Calculated properties

r²SCAN predicts that Rh3La5 (space group I-4) has a volume of the unit cell (128 atoms) of 3653 Å³ and a volume per atom of 28.54 Å³.
r²SCAN+rVV10 gives Ca2NBr (space group R-3m) a volume of the unit cell (hexagonal axes, 12 atoms) of 240.8 Å³ and a volume per atom of 20.07 Å³.
r²SCAN+rVV10 gives WV6Se10S4 (space group R3) a conventional cell volume (hexagonal axes) of 1242 Å³, a number of formula units Z of 3 and a volume per atom of 19.72 Å³.
BEEF-vdW predicts that PbGaKS4 (space group I-4) has a unit cell volume (Z = 2) of 439.7 Å³.
r²SCAN gives ordered Cu2In0.5Ga0.5 (space group C2/m) a unit cell volume (12 atoms) of 171.1 Å³.
GGA-PBEsol predicts that TaNb2 (space group Cmmm) has a unit cell volume (12 atoms) of 211.0 Å³.
GGA-PBEsol predicts that VZn2AsO7 (space group C2/m) has a unit cell volume (44 atoms) of 526.5 Å³ and a volume per atom of 11.97 Å³.
r²SCANh gives Zn2CdS3 (space group Fdd2) a unit cell volume (Z = 16) of 2047 Å³.